DFT results

* P42/mnm TaO2(100) on R-3m CuRhO2(11-20): r2SCAN+rVV10 (remark: this method failed a lab check: work of separation) ideal work of separation 2.60 J/m^2
* TaN-terminated TaN(11−21) (ε-TaN structure) with a Fe(110) overlayer: r2SCAN+rVV10 ideal work of separation 3.51 J/m^2, work of adhesion (limited to the metal's work of cohesion) 3.51 J/m^2, Young–Dupré contact angle 76 °, equilibrium interfacial distance d<sub>0</sub> 1.99 Å
* HfTe<sub>3</sub>(001) (P2<sub>1</sub>/m)/GaTe(20-1) (C2/m) junction: r2SCAN+rVV10 (remark: this method failed a lab check: work of separation) ideal work of separation 0.258 J/m^2
* Zr<sub>3</sub>AlN(001) (Cmcm)/ScGe<sub>2</sub>(021) (Cmcm) junction: r2SCAN+rVV10 ideal work of separation 2.70 J/m^2, shortest distance across the interface 2.49 Å, interfacial contact potential -0.74 eV